{"formula": "UB4H16", "sg": "Cmcm", "xc": "HSE06", "computed band gap of the monolayer [eV]": 3.07}
{"formula": "C26H22Ag2F14O4S2", "sg": "P-1", "xc": "HSE06", "computed band gap of the monolayer [eV]": 4.30}
{"formula": "WO8P2", "sg": "C2/m", "xc": "HSE06", "computed band gap of the monolayer [eV]": 3.69}
{"formula": "PuAgI4", "sg": "P2/m", "xc": "r2SCAN+rVV10", "computed band gap of the monolayer [eV]": 0.93, "computed E_g,dir (monolayer) [eV]": 1.00}